DFT results

Q: What does r²SCAN+U+rVV10 give for monoclinic Al2TiCl8 (#15)?
A: The mean phonon frequency (Al) is 360 cm-1, the mean phonon frequency (Ti) is 188 cm-1 and the mean phonon frequency (Cl) is 179 cm-1.

Q: What does DFT (r2SCAN) give for a-B0.52Si0.35Ca0.13O1.61 (remark: a learned potential made the glass)?
A: The static dielectric constant is 4.853.

Task: estimate the DFT (r2SCAN) result for LaCu2Al9 (I41/amd).
Answer: electrons per atom (filled shells, Al 3p) 2.2 and band centre from the Fermi level (filled shells, Al 3p) -4.26 eV

Task: estimate the DFT (r2SCAN) result for orthorhombic Mn2CoRh (#44).
Answer: formation energy -0.23 eV/atom

Task: estimate the HSE06 + spin-orbit coupling result for valence-band holes in monoclinic GaAl2As3 (#9).
Answer: Seebeck coefficient at 300 K (doping 1e+18 per cm³) 490 μV/K, Seebeck coefficient at 300 K (doping 1e+19 per cm³) 299 μV/K, Seebeck coefficient at 300 K (doping 1e+20 per cm³) 127 μV/K and Seebeck coefficient at 300 K (doping 1e+21 per cm³) 44 μV/K

Q: What does DFT (r2SCAN) give for YRuIn2 (Cmcm)?
A: The field gradient Vzz (In) is -9.12 ×10²¹ V/m², the field gradient's asymmetry (In) is 0.71, the quadrupole coupling size (In) is 170 MHz and the highest NQR line (In) is 27.2 MHz.

Task: estimate the r²SCAN+rVV10 result for triclinic C14H8CuF4N4O4 (#2).
Answer: site moments (Cu) 0.66 μB

Q: What does r²SCAN+rVV10 give for CH6Br3CaP (P1)?
A: The volume is 18.1 Å³/atom.